DFT results

[r2SCAN] YBiPuO2 in I4mm: mean Bader atomic volume of yttrium = 14.5 Å³, mean Bader atomic volume of bismuth = 42.4 Å³, mean Bader atomic volume of plutonium = 20.0 Å³, mean Bader atomic volume of oxygen = 12.8 Å³
[r2SCAN] monoclinic MnPdRh2S8 in P2/m: mean Bader atomic volume of manganese = 11.1 Å³, mean Bader atomic volume of palladium = 15.7 Å³, mean Bader atomic volume of rhodium = 14.9 Å³, mean Bader atomic volume of sulfur = 18.5 Å³
[r2SCAN] LaNi2 in P6/mmm: mean Bader atomic volume of lanthanum = 21.8 Å³, mean Bader atomic volume of nickel = 17.8 Å³
[r2SCAN] rhombohedral InTc3O12 in R3c: mean Bader atomic volume of indium = 11.4 Å³, mean Bader atomic volume of technetium = 11.4 Å³, mean Bader atomic volume of oxygen = 18.7 Å³
[r2SCAN] spinel cadmium thioaluminate in Fd-3m: mean Bader atomic volume of cadmium = 19.7 Å³, mean Bader atomic volume of aluminum = 4.8 Å³, mean Bader atomic volume of sulfur = 26.8 Å³
[r2SCAN] TmRhGe in Pnma: mean Bader atomic volume of thulium = 14.9 Å³, mean Bader atomic volume of rhodium = 20.7 Å³, mean Bader atomic volume of germanium = 18.4 Å³
[r2SCAN+rVV10] monoclinic La2Y2S3 in C2/m: mean Bader atomic volume of lanthanum = 25.1 Å³, mean Bader atomic volume of yttrium = 24.4 Å³, mean Bader atomic volume of sulfur = 27.4 Å³
[r2SCAN] orthorhombic WFe5Pt6 in Cmmm: mean Bader atomic volume of tungsten = 13.1 Å³, mean Bader atomic volume of iron = 10.2 Å³, mean Bader atomic volume of platinum = 17.5 Å³
[r2SCAN+U] orthorhombic Na5FeF8 in Cmmm: mean Bader atomic volume of sodium = 8.3 Å³, mean Bader atomic volume of iron = 7.2 Å³, mean Bader atomic volume of fluorine = 17.1 Å³
[r2SCAN] rhombohedral Ti4Rh3 in R-3: mean Bader atomic volume of titanium = 10.4 Å³, mean Bader atomic volume of rhodium = 20.7 Å³
[r2SCAN] trigonal Cs3Ag2YF9 in P-3m1: mean Bader atomic volume of cesium = 32.8 Å³, mean Bader atomic volume of silver = 16.5 Å³, mean Bader atomic volume of yttrium = 12.1 Å³, mean Bader atomic volume of fluorine = 15.2 Å³
[r2SCAN] cubic Ni2HfGa in Fm-3m: mean Bader atomic volume of nickel = 14.0 Å³, mean Bader atomic volume of hafnium = 12.7 Å³, mean Bader atomic volume of gallium = 14.1 Å³
[r2SCAN] orthorhombic LiPaZrS4 in Imma: mean Bader atomic volume of lithium = 4.0 Å³, mean Bader atomic volume of protactinium = 20.0 Å³, mean Bader atomic volume of zirconium = 13.6 Å³, mean Bader atomic volume of sulfur = 31.3 Å³
[r2SCAN] monoclinic KCrGeS3 in P21/m: mean Bader atomic volume of potassium = 21.8 Å³, mean Bader atomic volume of chromium = 9.9 Å³, mean Bader atomic volume of germanium = 17.4 Å³, mean Bader atomic volume of sulfur = 28.3 Å³
[r2SCAN] tetragonal Ba5Pd2Sb in I4/mcm: mean Bader atomic volume of barium = 33.3 Å³, mean Bader atomic volume of palladium = 37.4 Å³, mean Bader atomic volume of antimony = 56.2 Å³
[r2SCAN+U] TlNpSnCl6 in P-31c: mean Bader atomic volume of thallium = 34.5 Å³, mean Bader atomic volume of neptunium = 21.6 Å³, mean Bader atomic volume of tin = 22.6 Å³, mean Bader atomic volume of chlorine = 36.4 Å³